Formula, Symmetry, Case, Method, Phonon frequency below which 50% of the heat is carried [cm^-1], Phonon frequency below which 90% of the heat is carried [cm^-1]
MoSeS, P-3m1, T = 300 K, r²SCAN+rVV10, 85, 142
CaCN2, R-3m, T = 300 K, DFT-r2SCAN, 119, 222
Ho3CuGeS7, P63, T = 300 K, DFT-r2SCAN, 37, 73
PrBS3, Pna21, T = 300 K, DFT-r2SCAN, 41, 99
CdSO4·H2O, P21/c, at 300 K, DFT-r2SCAN, 38, 88
Sr2ZnWO6, P21/c, T = 300 K, DFT-r2SCAN, 64, 347
Ti2Ni2GaBi, I-42d, T = 300 K, DFT-r2SCAN, 54, 99
TiRhAs, F-43m, T = 600 K, DFT-r2SCAN, 89, 161
LaYO3, P21/m, T = 600 K, DFT-r2SCAN, 47, 202
PdGeF6, R-3, at 600 K, DFT-r2SCAN, 45, 105
NiZr2S4, Cm, T = 600 K, DFT-r2SCAN, 52, 109
Sr2Sb2O7, Imma, T = 600 K, DFT-r2SCAN, 61, 332